Simulation summary

Crystal, Space group, Case, Method, Remark, Result
TiGe, "Pnma, no. 62", -, r²SCAN, -, "electrons per atom (filled shells, Ti 3d) 3.0; band centre from the Fermi level (filled shells, Ti 3d) -1.97 eV; electrons per atom (filled shells, Ge 4s) 1.3; band centre from the Fermi level (filled shells, Ge 4s) -9.58 eV; electrons per atom (filled shells, Ge 4p) 3.0; band centre from the Fermi level (filled shells, Ge 4p) -3.84 eV"
VO2, "C2/m, no. 12", -, HSE, -, sizes of the largest moments within atomic spheres (V) 0.83 μB
ordered Ge0.5Si0.5As, "P2/m, no. 10", -, "r2SCAN, without spin-orbit coupling, over all directions", -, mean electron effective mass 0.65 electron masses
BiRhO3, Pnma, -, r²SCAN, -, "rms displacement at 298 K (O, a) 0.086 Å; rms displacement at 298 K (O, b) 0.104 Å; rms displacement at 298 K (O, c) 0.083 Å"
CaO2, Pa-3, -, GGA-PBEsol, doubtful, mean electron effective mass 3.25 electron masses
"film of crystalline Zr3Hf on ZrO2, with 7 interfacial O atoms per nm²", -, -, r²SCAN, a learned potential made the glass; this method failed its lab check, effective work function 3.487 eV
C54 TiSi2, -, "Sn_Ti, 1 out of 12", r2SCAN+SOC, -, density of states within about 0.4 eV of the Fermi level 0.355 states/eV per atom
Ni3PtSi4, "P21/m, no. 11", -, r²SCAN, -, bulk modulus 184 GPa
WNb, "Fd-3m, no. 227", -, r2SCAN+rVV10, -, formation energy -0.07 eV per atom
monoclinic HfO2, P21/c, S on O's site next to interstitial H, HSE, a level of S_O–H_i may be missing, metastable transition level above valence band (+1/0) 5.35 eV; metastable transition level below conduction band (+1/0) 0.34 eV; metastable transition level above valence band (0/-1) 2.76 eV; metastable transition level below conduction band (0/-1) 2.93 eV
Sr4Sn4O11, P1, -, r²SCAN, signs depend on the cell's orientation, electrons' part of the Pockels coefficient (r12) 5.26 pm/V; electrons' part of the Pockels coefficient (r21) -8.45 pm/V; electrons' part of the Pockels coefficient (r22) -4.37 pm/V; electrons' part of the Pockels coefficient (r11) 1.40 pm/V; electrons' part of the Pockels coefficient (r62) -8.53 pm/V; electrons' part of the Pockels coefficient (r61) 5.28 pm/V
IrAsP, "P21/c, no. 14", -, r2SCAN + SOC, "The undoped crystal's own electrons and holes change the coefficient by 10 μV/K or more up to 10¹⁸ per cm³ at 900 K, and the second set's often at heavier doping and lower temperature too. Those values hang on the gap, and on giving electrons and holes the same relaxation time. r2SCAN usually makes a gap too narrow. HSE06 gives these bands a gap of 1.30 eV", "undoped conductivity over relaxation time (best conducting, 600 K) 0.0011 ×10¹⁸ per Ω m s; undoped conductivity over relaxation time (best conducting, 900 K) 0.040 ×10¹⁸ per Ω m s; undoped conductivity over relaxation time (second, 600 K) 0.00089 ×10¹⁸ per Ω m s; undoped conductivity over relaxation time (second, 900 K) 0.033 ×10¹⁸ per Ω m s; undoped conductivity over relaxation time (third, 600 K) 0.00053 ×10¹⁸ per Ω m s; undoped conductivity over relaxation time (third, 900 K) 0.021 ×10¹⁸ per Ω m s"
quartz (SiO2), "P3221, no. 154", (F_i–H_i) defect complex, PBE0, F_i can rearrange into a lower defect, binding energy (positive if they attract) (F_i(0) + H_i(+1) → F_i–H_i(+1)) 0.37 eV; binding energy (positive if they attract) (F_i(-1) + H_i(+1) → F_i–H_i(0)) 2.32 eV; binding energy (positive if they attract) (F_i(-1) + H_i(-1) → F_i–H_i(-2)) -0.49 eV
ZrSnSe4, "C2/m, no. 12", -, r2SCAN-L, -, density of states within about 0.2 eV of the Fermi level 0.198 states/eV per atom
ZnAlCr4S8, "F-43m, no. 216", at T = 300 K, r²SCAN, -, frequency below which heat is carried in 100 nm grains (50%) 79 cm-1; frequency below which heat is carried in 100 nm grains (90%) 207 cm-1
Pd5Zn2, "C2/c, no. 15", -, r²SCAN, -, mean Bader basin volume (Pd) 15.8 Å³; mean Bader basin volume (Zn) 11.1 Å³
Be2Ga3BO8, "R3, no. 146", -, r²SCAN, -, bulk modulus 173 GPa
(10-10) IrO3 surface, "R-3c, no. 167", "outermost layer 0.5 O (out of IrO3), subsurface a half-occupied layer of IrO3 and IrO3", r²SCAN, -, work function 6.97 eV
Mg15Mn, "P-6m2, no. 187", -, r²SCAN, -, "electrons per atom (filled shells, Mn 3d) 5.6; band centre from the Fermi level (filled shells, Mn 3d) -3.57 eV"
SrMg2Pt4Si4, "I-42m, no. 121", under 5 GPa, r²SCAN, -, density of states within about 0.4 eV of the Fermi level 0.269 states/eV per atom
(110) Mg4ZnSn3 surface, "P4/mmm, no. 123", 4.5 Å thick film, rev-vdW-DF2, -, theoretical band gap 0.00 eV
TeSe2, "P-3m1, no. 164", -, r2SCAN+rVV10, -, mean Bader charge (Te) 0.87 e; mean Bader charge (Se) -0.44 e
Ca3RhPd, Fmmm, -, r²SCAN, -, colour CIELAB (L*) 74; colour CIELAB (a*) 1; colour CIELAB (b*) 0.00; colour CIELAB (C*) 1
TiMnRhSn, "F-43m, no. 216", constrained to the TiMnRhGe lattice, SCAN, -, net magnetic moment 0.00 μB per atom
PaSeBr, "Pmmn, no. 59", -, r2SCAN+rVV10, -, layer spacing in the crystal 8.33 Å; shortest contact between layers 3.87 Å
Tm2NiAs2, "P63/mmc, no. 194", -, HSE, -, undoped Seebeck coefficient with scattering by density of states (300 K) 22 μV/K; undoped Seebeck coefficient with scattering by density of states (600 K) 18 μV/K; undoped Seebeck coefficient with scattering by density of states (900 K) 18 μV/K
ordered CdGeAs0.5P1.5, "C2, no. 5", at T = 300 K, r²SCAN, -, frequency below which heat is carried in 100 nm grains (50%) 53 cm-1; frequency below which heat is carried in 100 nm grains (90%) 134 cm-1
a-Si-Ca-La-O (cation ratio Si:Ca:La = 54:35:11), -, -, r2SCAN+rVV10, a learned potential made the glass, density 3.24 g/cm³
Ta4Mo3Fe, Pmmm, -, r²SCAN, -, mean Bader basin volume (Ta) 15.3 Å³; mean Bader basin volume (Mo) 17.6 Å³; mean Bader basin volume (Fe) 14.9 Å³
SiN2, "Pa-3, no. 205", "P_N, chemical potentials set by the host's decomposition products", r2SCAN with HSE06 band edges, further charges may be stable, formation energy with Fermi level in mid gap 5.90 eV
CaZn2N2, P-3m1, -, r²SCAN, -, volume 12.3 Å³ per atom
PbGa2NpCl8, "P2/m, no. 10", -, r2SCAN+rVV10, -, "electrons per atom (filled shells, Np 6d) 2.1; electrons per atom (filled shells, Np 5f) 3.9; band centre from the valence band top (filled shells, Np 5f) -1.25 eV; electrons per atom (filled shells, Cl 3p) 5.3; band centre from the valence band top (filled shells, Cl 3p) -2.84 eV"